Computed values

L10 PtPd | GGA-PBEsol (remark: doubtful) | enthalpy of mixing ΔH$_{mix}$ with respect to pure Fm$\bar{3}$m palladium and Fm$\bar{3}$m platinum: -32.80 meV per atom